Calculated properties

We ran DFT-r2SCAN on PtScCa (I4/mmm, #139) and found that its volume of the unit cell (12 atoms) is 287.8 Å³. When rutile niobium dioxide is calculated with DFT-r2SCAN, the volume of the unit cell (6 atoms) is 70.62 Å³. We ran DFT-r2SCAN on In7PSb6 (I-4m2) and found that its volume of the unit cell is 945.0 Å³ and its number of atoms in the cell is 28. We ran DFT-PBEsol on MoTi2Si6 (C222, #21) and found that its volume of the unit cell (Z = 2) is 244.2 Å³. When ScVO4 (Cmcm) is calculated with DFT-r2SCAN, the volume of the unit cell is 312.2 Å³ and the number of formula units Z is 4. When Al4Sb3As (P-43m) is calculated with r2SCAN+rVV10, the volume of the unit cell (8 atoms) is 219.8 Å³. We ran DFT-r2SCAN on Sc3PS2 (Immm, #71) and found that its volume of the unit cell (Z = 2) is 217.1 Å³ and its volume per atom is 18.09 Å³. We ran DFT-r2SCAN on USrRa4O8 (P-1, #2) and found that its volume of the unit cell is 282.8 Å³ and its number of atoms in the cell is 14. When ScNb2O6 (P21/c) is calculated with DFT-r2SCAN, the volume of the unit cell is 213.8 Å³ and the number of formula units Z is 2. When HfOHCl (Pmm2, #25) is calculated with DFT-PBE, the volume of the unit cell is 58.04 Å³ and the number of formula units Z is 1. We ran PET-MAD-S 1.6 (machine-learned potential) on HgCd4S4Se (Imm2, #44) and found that its volume of the unit cell is 523.9 Å³ and its number of formula units Z is 2. We ran DFT-r2SCAN on Pt2B (P4/mmm, #123) and found that its volume of the unit cell (3 atoms) is 38.86 Å³. We ran DFT-r2SCAN on VTa3C4 (Cmmm, #65) and found that its volume of the unit cell is 171.5 Å³, its number of formula units Z is 2 and its volume per atom is 10.72 Å³. We ran DFT-r2SCAN on cesium orthoborate (Cs3BO3) (P63/m, #176) and found that its volume of the unit cell (Z = 2) is 415.6 Å³ and its volume per atom is 29.68 Å³. We ran rigid-ion Morse (force field) on ordered Sr0.5Ca0.5ZrO3 (P4/mmm, #123) and found that its volume of the unit cell (10 atoms) is 142.0 Å³. We ran DFT-HSE06 on hexagonal InFeO3 and found that its volume of the unit cell (Z = 2) is 117.3 Å³.